Calculated properties

Formula  Symmetry  Method  Result
sodium platinum boride (NaPt3B)  No. 191  LAK  unit cell volume 153.1 Å³; number of atoms in the cell 10
L-LiTa3O8  -  PBEsol  unit cell volume 547.2 Å³; number of formula units Z 4
chlorine (Cl)  No. 139  LDA  unit cell volume 41.52 Å³; number of atoms in the cell 2; volume per atom 20.76 Å³
bismuth tin telluride (Bi2Sn3Te6)  No. 166  r²SCAN+rVV10  unit cell volume (hexagonal axes) 1096 Å³; number of atoms in the cell 33
sodium ferrite (NaFeO2)  No. 26  r²SCAN+U  unit cell volume 107.7 Å³; number of formula units Z 2; volume per atom 13.46 Å³
Sc3Al  I4/mmm  PBEsol  unit cell volume 167.9 Å³; number of atoms in the cell 8
ScFeRh intermetallic  No. 74  PBE  unit cell volume (12 atoms) 185.7 Å³
Ba2Pd6SiAs  No. 166  PBEsol  unit cell volume (hexagonal axes, Z = 3) 622.4 Å³
uranium copper arsenide (UCu2As2)  No. 164  PBEsol  unit cell volume 89.73 Å³; number of atoms in the cell 5
tungsten titanium telluride (WTi3Te8)  No. 44  rev-vdW-DF2  unit cell volume (24 atoms) 640.6 Å³
In3Te2S2  No. 12  MACE-MPA-0 (machine-learned potential)  unit cell volume (Z = 2) 387.2 Å³; volume per atom 27.66 Å³
CdI2-type H2ZnO2  -  r²SCAN+D3(BJ)  unit cell volume (5 atoms) 39.56 Å³
CsCl-type plutonium monotelluride  -  PBEsol  unit cell volume (2 atoms) 51.28 Å³
lithium magnesium zinc hydride (Li2MgZnH6)  No. 146  PBEsol  unit cell volume (hexagonal axes) 262.0 Å³; number of formula units Z 3
BaLa intermetallic  No. 65  WC  unit cell volume (Z = 2) 168.5 Å³
Ga2NP  P3m1  PBE  unit cell volume (8 atoms) 128.8 Å³; volume per atom 16.10 Å³
NiCo2Pd  P4mm  r²SCAN  unit cell volume (4 atoms) 47.37 Å³; volume per atom 11.84 Å³
titanium aluminum silicide (TiAl2Si)  No. 63  SCAN  unit cell volume (16 atoms) 243.9 Å³; volume per atom 15.24 Å³
LiMg6Ga3 intermetallic  No. 186  r²SCAN  unit cell volume (20 atoms) 402.8 Å³
CoV2S6  C2/m  r²SCAN+D3(BJ)  unit cell volume (18 atoms) 310.0 Å³; volume per atom 17.22 Å³
Cu2ZnGeSTe3  No. 8  PBEsol  unit cell volume (16 atoms) 388.7 Å³
CsLaSnF6  P321  r²SCAN  unit cell volume (18 atoms) 314.9 Å³
zinc-blende magnesium sulphide  -  PBEsol0  unit cell volume (8 atoms) 178.0 Å³
V2Mn7Rh2Ir8 intermetallic  No. 71  r²SCAN  unit cell volume 516.0 Å³; number of atoms in the cell 38